Calculations on monoclinic Y(CN2)F (P21/m) (evaluated at temperature T = 600 K) with r²SCAN yield a median heat-carrier MFP of 10 nm, a median vg (heat carriers) of 3.3 km/s and a median phonon lifetime (heat-carrying modes) of 2.8 ps.
With r²SCAN, we obtain for orthorhombic BaMgSi (Pnma) (evaluated at temperature T = 600 K) a median heat-carrier MFP of 14 nm, a median vg (heat carriers) of 2.3 km/s and a median phonon lifetime (heat-carrying modes) of 5.3 ps.
Calculations on NiAs-type ScTe (evaluated at temperature T = 300 K) with r2SCAN+rVV10 yield a median heat-carrier MFP of 41 nm, a median vg (heat carriers) of 2.5 km/s and a median phonon lifetime (heat-carrying modes) of 15 ps.
With r²SCAN, we obtain for orthorhombic CuCrSnS4 (Imma) (evaluated at temperature T = 300 K) a median heat-carrier MFP of 190 nm, a median vg (heat carriers) of 2.9 km/s and a median phonon lifetime (heat-carrying modes) of 50 ps.
Calculations on monoclinic ordered CaTe0.5Se0.25S0.25 (P2/m) (evaluated at temperature T = 600 K) with r2SCAN+rVV10 yield a median heat-carrier MFP of 32 nm, a median vg (heat carriers) of 2.4 km/s and a median phonon lifetime (heat-carrying modes) of 12 ps.
Calculations on tetragonal Hf3Ge2 (P4/mbm) (evaluated at temperature T = 300 K) with r²SCAN yield a median heat-carrier MFP of 78 nm, a median vg (heat carriers) of 2.5 km/s and a median phonon lifetime (heat-carrying modes) of 32 ps.
With r2SCAN+U, we obtain for monoclinic Mn2Pd3O8 (C2/m) (evaluated at temperature T = 600 K) a median heat-carrier MFP of 35 nm, a median vg (heat carriers) of 3.3 km/s and a median phonon lifetime (heat-carrying modes) of 9.2 ps.
Calculations on Bi2OSe2 (Cmc21) (at 300 K) with r2SCAN+rVV10 yield a median heat-carrier MFP of 13 nm, a median vg (heat carriers) of 1.5 km/s and a median phonon lifetime (heat-carrying modes) of 8.2 ps.